Simulation summary

Within r2SCAN with HSE06 band edges, the point defect Mg_{Al} in alumotantite (aluminum tantalate) (growth conditions giving the lowest defect formation energy) is found to have a formation energy with Fermi level at valence band top (charge +1) of 1.91 eV and a formation energy with Fermi level at valence band top (charge -1) of 2.84 eV.